compound & symmetry & case & functional & remark & result & lab value \\
\hline
cubic Ti$_{3}$Cu & Pm$\bar{3}$n, No. 223 & lattice parameters set to Ti$_{3}$Au values & r2SCAN & - & lowest optical phonon at the zone centre (negative if imaginary) 117.2 cm⁻¹ & - \\
orthorhombic AgHgGaSe$_{3}$ & C222$_{1}$, No. 20 & - & r2SCAN+rVV10 & - & theoretical band gap 1.0 eV & - \\
HfNiGe & Pnma & - & r2SCAN & - & volume 15 Å³ per atom & - \\
V3Al & Cmmm & - & LDA & - & theoretical band gap 0.0 eV & V3Al (phase not stated): band gap 0 eV (a metal, no gap) \\
rhombohedral Ni$_{2}$CuSn$_{4}$ & R$\bar{3}$m, No. 166 & +1% equibiaxial strain in (0001) & PBEsol & - & volume 19 Å³ per atom & - \\
cubic CrS$_{2}$ & Fd$\bar{3}$m, No. 227 & - & LDA & doubtful: it includes the strain energy of another functional's geometry & energy relative to the octahedral (1T) structure 31.84 meV/atom & - \\
MgZnTe2 & I-42d & Te vacancy & r2SCAN+rVV10 with HSE06 band edges & further charges may be stable & zero phonon line (electron capture at charge +2) 1.42 eV; relaxation energy (electron capture at charge +2) 0.87 eV; mean phonon energy (electron capture at charge +2) 9 meV; lower bound on the Huang Rhys factor (electron capture at charge +2) 94.9; classical barrier to nonradiative capture (electron capture at charge +2) 0.08 eV; emission peak if radiative (electron capture at charge +2) 0.54 eV & - \\
O as an interstitial at the interface of TiSi(101) on Si(001) & - & 1.69×10¹⁴ per cm² & r2SCAN & another sort of site lies lower; an idealized interface; this method failed its lab check & segregation energy (from the interior of Si) -0.31 eV; segregation energy (from the interior of TiSi) -1.12 eV; partition energy (inside TiSi less inside Si) 0.81 eV; shift of the electron barrier (doped less clean) -0.07 eV & - \\
tetragonal Tl$_{2}$CuAuCl$_{6}$ & I4/mmm, No. 139 & - & r2SCAN+rVV10 shifted to the HSE06 gap & - & refractive index at 589 nm (across c) 0.80; refractive index at 589 nm (along c) 2.57 & - \\
hexagonal NdNiIn & P$\bar{6}$2m, No. 189 & - & r2SCAN & metallic, and in good metals electrons carry most of the heat & bulk over shear modulus 3.05; longitudinal sound speed 3.84 km/s; transverse sound speed 1.83 km/s; mean sound speed 2.06 km/s; Debye temperature 221 K; minimum lattice thermal conductivity 0.54 W/(m K) & - \\
chalcopyrite CuBSe$_{2}$ & - & B self-interstitial (B$_{\mathrm{i}}$) & r2SCAN with HSE06 band edges & further charges may be stable & unpaired electrons (charge -1) 0.00; unpaired electrons (charge -2) 1; unpaired electrons (charge -3) 0.00 & - \\
tetragonal BaHfN$_{2}$ & P4/nmm, No. 129 & - & r2SCAN & - & density 7.97 g/cm³; energy above competing phases -115 meV/atom; cohesive energy 6.07 eV/atom & - \\